r²SCAN+U run on CsCoRuF6 (P-1) finished: Cs-site Vzz = 0.46 ×10²¹ V/m², asymmetry parameter η of the Cs EFG tensor = 0.21, magnitude of the Cs quadrupole coupling constant = 0.038 MHz, highest ν_NQR(Cs) = 0.008 MHz
RS-DDH run on GaAl2Sb3 (P3m1), at 2 GPa finished: calculated band gap Eg = 1.10 eV
r²SCAN run on cubic KB6 (potassium hexaboride) (Pm-3m) finished: density = 2.31 g cm⁻³, decomposition energy ΔEd (compound minus competing phases) = -9 meV atom⁻¹, electronic DOS g(EF) = 0.17 per eV per atom [expt.: density 2.28 g/cm³ (cubic, theoretical density)]
r²SCAN run on tetragonal BaAl2I8 (P-4n2) finished: total magnetic moment per atom = 0.00 μ_B/atom
r²SCAN run on rhombohedral Cr2AlC (chromium aluminium carbide) (R-3m) finished: Re(ε) at 633 nm = -4.4, ε″(633 nm) = 25
r²SCAN run on tetragonal AgZn2BO4 (I-42m) finished: rms vibrational amplitude of silver in the c direction at 298 K = 0.117 Å, Ag RMS displacement ⊥ c at 298 K = 0.101 Å, rms vibrational amplitude of zinc in the c direction at 298 K = 0.096 Å, Zn RMS displacement ⊥ c at 298 K = 0.079 Å, rms vibrational amplitude of boron in the c direction at 298 K = 0.080 Å, B RMS displacement ⊥ c at 298 K = 0.070 Å
r²SCAN+rVV10 run on Zr3AsTe3 (R3m) finished: G = 27 GPa, Young modulus = 68 GPa
r²SCAN run on tetragonal SiTe2 (silicon ditelluride) (I-42d) finished: total magnetic moment per atom = 0.00 μ_B/atom
BLYP+D3 run on rhombohedral F (elemental fluorine) (R-3m), at 3 GPa finished: V/N = 12.3 Å^3/atom
r²SCAN+rVV10 with HSE06 band edges run on tetragonal MgHgSn2P4 (I-4), Sn-site vanadium, site 2d at 0 0.5 0.75 finished: N_unpaired (q = +1) = 0.00, N_unpaired (q = 0) = 1, N_unpaired (q = -1) = 2
PBE0 run on monoclinic HfO2 (P21/c), Ba on Hf's site next to Ca on Hf's site finished: E_bind for (Ba_{Hf}–Ca_{Hf})′′′′ formed from Ba_{Hf}′′ + Ca_{Hf}′′ (isolated defects minus complex) = -0.53 eV
HSE run on monoclinic Dy2O2(SO4) (dysprosium oxysulfate) (C2/c), electrons finished: thermopower at 600 K for a doping level of 1e+18 cm⁻³ = -606 μV K⁻¹, thermopower at 600 K for a doping level of 1e+19 cm⁻³ = -408 μV K⁻¹, thermopower at 600 K for a doping level of 1e+20 cm⁻³ = -219 μV K⁻¹, thermopower at 600 K for a doping level of 1e+21 cm⁻³ = -67 μV K⁻¹
r²SCAN run on Cs2KRhF6 (Fm-3m) finished: εs = 6.2
r²SCAN run on Na2S (P63/mmc) finished: energy above the convex hull = 97 meV atom⁻¹, cohesive energy per atom = 2.88 eV/atom, density = 2.15 g cm⁻³ [expt.: Na2S (Fm-3m): cohesive energy 2.94 eV per atom (heats of formation), density 1.86 g/cm³ (298 K)]
PBE0 run on cubic yttrium sesquioxide (Ia-3), vacancy–H complex (v_{Y}–H_{i}) finished: E_bind for (v_{Y}–H_{i})′′ formed from v_{Y}′′′ + H_{i}^{•} (isolated defects minus complex) = 1.96 eV, E_bind for (v_{Y}–H_{i})′′′′ formed from v_{Y}′′′ + H_{i}′ (isolated defects minus complex) = -0.91 eV
HSE06 + SOC run on In0.1875Ga0.8125As/Al0.375Ga0.625As on GaAs(001) finished: conduction band step from In0.1875Ga0.8125As to Al0.375Ga0.625As = 0.488 eV, valence band step from Al0.375Ga0.625As to In0.1875Ga0.8125As = 0.304 eV, calculated energy gap of In0.1875Ga0.8125As = 1.02 eV, calculated energy gap of Al0.375Ga0.625As = 1.81 eV
r²SCAN run on tetragonal Ta2B (ditantalum boride) (I4/mcm) (remark: has imaginary modes; without LO-TO splitting) finished: highest-frequency Γ mode without LO–TO splitting = 571 cm^-1
TM run on ScBiO3 (P21/c), (001) surface, 3.8 Å film (remark: doubtful: it includes the strain energy of another functional's geometry) finished: surface formation energy = 0.62 J/m²
r²SCAN run on trigonal CaInAlF6 (P312) finished: calculated maximum bandgap in the neighbourhood of the Fermi energy = 4.383 eV, calculated energy gap between occupied and unoccupied states = 4.383 eV
Boltzmann equation in PET-OMat, on a structure that the potential relaxed and DFT didn't run on Na2BaCe2As4 (R-3m), temperature: 300 finished: average phonon thermal conductivity at 300 K from Boltzmann transport with an ML potential = 3.13 W/(m K), largest principal value of the lattice thermal conductivity tensor at 300 K (machine learning interatomic potential, phonon BTE) = 3.99 W/(m K), lattice contribution to the thermal conductivity at 300 K, minimized over direction (Boltzmann equation, ML interatomic potential) = 1.42 W/(m K), ratio of κL along the most conductive direction to that along the least conductive at 300 K (Boltzmann transport, ML interatomic potential) = 2.81, isotropic average of κl at 300 K in the absence of isotopic disorder (MLFF-based Boltzmann transport calculation) = 3.14 W/(m K), mean frequency-normalised phonon linewidth at 300 K from MLIP-based Boltzmann transport = 1.11 %
r²SCAN+U run on K4Fe4(PO4)5 (Cc) finished: energy above the convex hull = 0.0 meV atom⁻¹, density = 3.14 g cm⁻³
r²SCAN+rVV10 run on K2As2P (Fmmm) finished: me* = 0.72 m_0
r²SCAN+rVV10 run on monoclinic Sr3CaI2Br6 (C2/m) finished: Ca-site Vzz = -0.99 ×10²¹ V/m², asymmetry parameter η of the Ca EFG tensor = 0.90, magnitude of the Ca quadrupole coupling constant = 0.981 MHz, highest ν_NQR(Ca) = 0.192 MHz, I-site Vzz = 11.8 ×10²¹ V/m², asymmetry parameter η of the I EFG tensor = 0.92
r²SCAN+rVV10 run on NbAs(103) [I4_1md] on a Bi2O2Te(101) [I4/mmm] substrate finished: shortest film–substrate distance = 2.78 Å